First-principles data

crystal, symmetry, case, theory, remark, result
gallium(III) phosphide, -, Ni-on-Ga substitution, r2SCAN with HSE06 band edges, further charges may be stable, "PL FWHM (300 K, electron capture, initial charge 0) 0.26 eV"
Ba2TiSnO6, Fm-3m, O vacancy, r2SCAN with HSE06 band edges, further charges may be stable, emission bandwidth at 300 K for hole capture by a center of charge 0 0.66 eV
alpha-Si3N4, P31c, interstitial As, DD-RSH-CAM, further charges may be stable, "PL FWHM (300 K, electron capture, initial charge +1) 0.81 eV"